crystal & space group & theory & remark & result \\
\hline
AlB₄N₃As₂ & #8 & GFN1-xTB (tight binding) & doubtful: it relaxed to a cell whose proportions differ from the given one's by over 8% & conventional cell volume (20 atoms) 243.8 Å³ \\
manganic carbonate & #2 & r2SCAN+U & - & unit-cell volume 389.2 Å³; number of formula units Z 2; volume per atom 13.90 Å³ \\
LaZn₃Si₂ & #191 & PBE+rVV10L & - & cell volume (6 atoms) 109.5 Å³; volume per atom 18.25 Å³ \\
Li₂Cd₄PtNi & #166 & PBE & - & unit cell volume (hexagonal axes, 24 atoms) 406.5 Å³; volume per atom 16.94 Å³ \\
vanadium tribromide & #167 & r2SCAN+U+rVV10 & - & unit cell volume (hexagonal axes) 604.6 Å³; number of atoms in the cell 24 \\
Zr₂Te & #62 & r²SCAN & - & cell volume 829.4 Å³; number of formula units Z 12 \\
Sc₉AlIn₂N₁₂ & #12 & PET-OMat-S+D3(BJ) (machine-learned potential) & - & cell volume V (48 atoms) 539.1 Å³; volume per atom 11.23 Å³ \\
PdSbO4 & I41md & r²SCAN & - & unit cell volume (24 atoms) 277.4 Å³ \\
Sr₂PdZnO₄ & #123 & PBEsol & - & cell volume 136.4 Å³; number of atoms in the cell 8 \\
Pt5AuIn2 & I4/mmm & PET-OMAD-S (machine-learned potential) & - & volume of the unit cell 258.3 Å³; number of atoms in the cell 16 \\
In6AlSb2As5 & Cm & PBE & - & cell volume V (Z = 2) 863.4 Å³ \\
α-disodium disulfide & - & PET-MAD-S 1.6 (machine-learned potential) & - & unit-cell volume (12 atoms) 267.3 Å³ \\
Ca₂InGaP₂ & #99 & r²SCAN & - & volume of the conventional unit cell (6 atoms) 147.5 Å³ \\
LiGe₂ & #166 & PBEsol & - & unit-cell volume (hexagonal axes, Z = 3) 170.7 Å³; volume per atom 18.96 Å³ \\
SiGe₃P₄Br₄ & #5 & rev-vdW-DF2 & - & unit-cell volume 674.4 Å³; number of formula units Z 2 \\
FrAlTe2 & P63/mmc & PBEsol & - & unit cell volume (Z = 2) 266.2 Å³ \\